crystal & symmetry & system & method & result \\
\hline
Al$_{5}$Sc$_{4}$La & P4/mmm, no. 123 & - & r²SCAN & rigidity modulus 40.2 GPa; modulus of elasticity in tension 102 GPa; Poisson coefficient 0.27; density ρ 3.63 g/cc; K 72.8 GPa; universal anisotropy factor A$_{U}$ 5.8 \\
AgCo$_{4}$Ti$_{5}$ & P4/mmm, no. 123 & - & r²SCAN & site-resolved magnetic moment (Ag) 0.04 μ_B \\
corundum-type Al$_{2}$O$_{3}$(01$\bar{1}$2) with a Tl(0001) overlayer & - & - & r2SCAN+rVV10 & metal–substrate distance 2.65 Å \\
Cr$_{2}$NiTe$_{6}$ & P$\bar{3}$1m, no. 162 & - & r2SCAN+rVV10 & magnitude of the Ni spin magnetic moment with spin-orbit coupling 0.20 μ_B; magnitude of the Cr spin magnetic moment with spin-orbit coupling 3.04 μ_B \\
La$_{2}$NCl$_{3}$ & Ibam, no. 72 & valence-band holes & HSE06+SOC & thermopower at 900 K for a doping level of 1e+18 cm⁻³ 813 uV/K; thermopower at 900 K for a doping level of 1e+19 cm⁻³ 615 uV/K; thermopower at 900 K for a doping level of 1e+20 cm⁻³ 417 uV/K; thermopower at 900 K for a doping level of 1e+21 cm⁻³ 224 uV/K \\
RhNiV$_{2}$ & I4/mmm, no. 139 & - & r²SCAN & energy width ΔE of the hyperbolic window 0.00 eV; average interband contribution to Im(ε) in the 800–2500 nm range 41 \\
C$_{8}$H$_{6}$BCl$_{2}$N & P$\bar{1}$, no. 2 & - & r2SCAN+rVV10 & energy above the convex hull 320 meV atom⁻¹; cohesive energy (E$_{coh}$) 5.05 eV/atom; density ρ 1.60 g/cc \\
Ga$_{4}$Zn$_{3}$PdCa$_{2}$ & P$\bar{4}$m2, no. 115 & - & r²SCAN & stiffness coefficient c$_{11}$ 107 GPa; stiffness coefficient c$_{12}$ 32.2 GPa; stiffness coefficient c$_{13}$ 61.0 GPa; stiffness coefficient c$_{33}$ 115 GPa; stiffness coefficient c$_{44}$ 29.3 GPa; stiffness coefficient c$_{66}$ 27.1 GPa \\
PdCoV$_{6}$ & Pm$\bar{3}$, no. 200 & - & GGA-PBEsol & lowest optical phonon frequency at Γ (imaginary shown as negative) 135.6 cm⁻¹ \\
KLi$_{11}$B$_{2}$P$_{6}$O$_{16}$ & Imm2, no. 44 & - & r2SCAN+rVV10 & total magnetic moment per atom 0.0 μ_B/atom \\
Ga$_{4}$La$_{3}$ & Immm, no. 71 & - & r²SCAN & stiffness coefficient c$_{11}$ 126 GPa; stiffness coefficient c$_{12}$ 29.4 GPa; stiffness coefficient c$_{13}$ 26.9 GPa; stiffness coefficient c$_{22}$ 92.8 GPa; stiffness coefficient c$_{23}$ 31.6 GPa; stiffness coefficient c$_{33}$ 112 GPa \\
BiLa$_{2}$As & P4/mmm, no. 123 & at 1 GPa & GGA-PBEsol & volume per atom 31 Å^3/atom \\
Al$_{2}$NP & R3m, no. 160 & - & r2SCAN+D3(BJ) & a-axis lattice constant 3.442 Å; c-axis lattice parameter 17.30 Å; density ρ 2.776 g/cc; average nearest-neighbor distance 2.018 Å; shortest N–X distance (X in the first shell) 1.891 Å; longest N–neighbour distance in the first coordination sphere 2.055 Å \\
Si(001) covered by TiSi$_{2}$, with interfacial Bi & - & - & r²SCAN & areal energy density of the interface 1.69 J/m^2 \\
CuLa$_{4}$LiO$_{8}$ & Cmmm, no. 65 & electrons as charge carriers & HSE06+SOC & maximum S²σ/τ at room temperature 9.4 ×10¹⁰ W/(m K² s); maximum S²σ/τ at 600 K 18 ×10¹⁰ W/(m K² s); maximum S²σ/τ at 900 K 25 ×10¹⁰ W/(m K² s) \\
Pu$_{5}$S$_{6}$ & C2/m, no. 12 & - & r²SCAN & volume per atom 25 Å^3/atom \\